Calculated properties

Formula, Symmetry, Theory, Lattice energy [kJ mol⁻¹]
AsClF4, Cmcm, r2SCAN+D4, 43.1
SiH2Se, Cm, r2SCAN+D4, 67.0